First-principles data

trigonal Li2CeP2 (space group P-3m1), at 300 K | DFT (r2SCAN) | upper cut-off frequency enclosing 50% of the integrated spectral thermal conductivity κ(ω) for 100 nm grains: 88 cm^-1 | upper cut-off frequency enclosing 90% of the integrated spectral thermal conductivity κ(ω) for 100 nm grains: 220 cm^-1
Bi2Se3 (space group P-3m1), at 300 K | r2SCAN+rVV10 | upper cut-off frequency enclosing 50% of the integrated spectral thermal conductivity κ(ω) for 100 nm grains: 33 cm^-1 | upper cut-off frequency enclosing 90% of the integrated spectral thermal conductivity κ(ω) for 100 nm grains: 111 cm^-1
Ba2Zr7O16 (space group R-3), at 600 K | DFT (r2SCAN) | upper cut-off frequency enclosing 50% of the integrated spectral thermal conductivity κ(ω) for 100 nm grains: 77 cm^-1 | upper cut-off frequency enclosing 90% of the integrated spectral thermal conductivity κ(ω) for 100 nm grains: 220 cm^-1
orthorhombic BaCuTe2O7 (space group Ama2), at 600 K | DFT (r2SCAN) | upper cut-off frequency enclosing 50% of the integrated spectral thermal conductivity κ(ω) for 100 nm grains: 59 cm^-1 | upper cut-off frequency enclosing 90% of the integrated spectral thermal conductivity κ(ω) for 100 nm grains: 328 cm^-1
CdZnS2 (space group P-4m2), at 300 K | DFT (r2SCAN) | upper cut-off frequency enclosing 50% of the integrated spectral thermal conductivity κ(ω) for 100 nm grains: 58 cm^-1 | upper cut-off frequency enclosing 90% of the integrated spectral thermal conductivity κ(ω) for 100 nm grains: 123 cm^-1
hexagonal LuGaO3 (space group P63cm), at 600 K | DFT (r2SCAN) | upper cut-off frequency enclosing 50% of the integrated spectral thermal conductivity κ(ω) for 100 nm grains: 74 cm^-1 | upper cut-off frequency enclosing 90% of the integrated spectral thermal conductivity κ(ω) for 100 nm grains: 173 cm^-1
cubic Mg2FeH6 (space group Fm-3m), at 300 K | DFT (r2SCAN) | upper cut-off frequency enclosing 50% of the integrated spectral thermal conductivity κ(ω) for 100 nm grains: 147 cm^-1 | upper cut-off frequency enclosing 90% of the integrated spectral thermal conductivity κ(ω) for 100 nm grains: 301 cm^-1
monoclinic K3Ca2RuO6 (space group C2/m), at 600 K | DFT (r2SCAN) | upper cut-off frequency enclosing 50% of the integrated spectral thermal conductivity κ(ω) for 100 nm grains: 83 cm^-1 | upper cut-off frequency enclosing 90% of the integrated spectral thermal conductivity κ(ω) for 100 nm grains: 274 cm^-1
hexagonal SrAl2O4 (space group P63), at 300 K | DFT (r2SCAN) | upper cut-off frequency enclosing 50% of the integrated spectral thermal conductivity κ(ω) for 100 nm grains: 90 cm^-1 | upper cut-off frequency enclosing 90% of the integrated spectral thermal conductivity κ(ω) for 100 nm grains: 522 cm^-1
monoclinic TiSi2O6 (space group C2/c), at 600 K | DFT (r2SCAN) | upper cut-off frequency enclosing 50% of the integrated spectral thermal conductivity κ(ω) for 100 nm grains: 123 cm^-1 | upper cut-off frequency enclosing 90% of the integrated spectral thermal conductivity κ(ω) for 100 nm grains: 556 cm^-1
orthorhombic Sr4RhTaO8 (space group Cmmm), at 300 K | DFT (r2SCAN) | upper cut-off frequency enclosing 50% of the integrated spectral thermal conductivity κ(ω) for 100 nm grains: 115 cm^-1 | upper cut-off frequency enclosing 90% of the integrated spectral thermal conductivity κ(ω) for 100 nm grains: 526 cm^-1
trigonal InAlWO6 (space group P-31c), at 600 K | DFT (r2SCAN) | upper cut-off frequency enclosing 50% of the integrated spectral thermal conductivity κ(ω) for 100 nm grains: 80 cm^-1 | upper cut-off frequency enclosing 90% of the integrated spectral thermal conductivity κ(ω) for 100 nm grains: 258 cm^-1